First-principles data

When rhombohedral MgTiN₂ in R-3m, #166 is calculated with RPA on RPBE's orbitals, for r2SCAN+rVV10's lowest face, the surface energy by the RPA is 1.30 J/m².